With r2SCAN, we obtain for the scandium iridium beryllium boride Sc₂Ir₅BeB₂ in P4/mbm a unit cell volume of 253.6 Å³, a number of formula units Z of 2 and a volume per atom of 12.68 Å³.
With GFN1-xTB (tight binding), we obtain for diamond-cubic Ge in Fd3̄m a unit cell volume (8 atoms) of 195.1 Å³.
With PET-OMat-S (machine-learned potential), we obtain for intermetallic Ti₂FeCu₉ in P4/mmm a unit cell volume (Z = 1) of 153.9 Å³ and a volume per atom of 12.83 Å³.
Calculations on the copper cadmium zirconium telluride Cu₂CdZrTe₄ in Aem2 with r2SCAN+SOC yield a unit cell volume (Z = 4) of 971.0 Å³ and a volume per atom of 30.34 Å³.
Calculations on Ni₂Sr₂SiGe₅ in Amm2 with r2SCAN yield a unit cell volume (20 atoms) of 373.6 Å³ and a volume per atom of 18.68 Å³.
Calculations on the calcium rhodium oxide CaRhO₃ in P2₁/m with r2SCAN yield a unit cell volume (Z = 6) of 334.5 Å³.
Calculations on intermetallic CoAuCu in P3m1 with r2SCAN yield a unit cell volume (Z = 1) of 41.33 Å³.
With MACE-MPA-0 (machine-learned potential), we obtain for the titanium nickel silicide TiNiSi₂ in Pmn2₁ a unit cell volume (Z = 2) of 103.0 Å³.
With AM05, we obtain for L10 PdPt a unit cell volume (2 atoms) of 29.26 Å³ and a volume per atom of 14.63 Å³.
With r2SCAN, we obtain for intermetallic Ag₂In in C2/c a unit cell volume (Z = 4) of 226.8 Å³ and a volume per atom of 18.90 Å³.
With PBEsol, we obtain for the calcium lithium aluminum sulfide CaLi₂AlS₄ in I4̄2m a unit cell volume of 301.6 Å³, a number of atoms in the cell of 16 and a volume per atom of 18.85 Å³.
Calculations on the lanthanum manganese antimonide LaMnSb₃ in Pbcm with r2SCAN+rVV10 yield a unit cell volume (20 atoms) of 520.0 Å³.